formula	space group	functional	unit cell volume [Å³]	number of formula units Z	volume per atom [Å³]
YSi3	I4/mmm	r²SCAN	565.1	8	17.66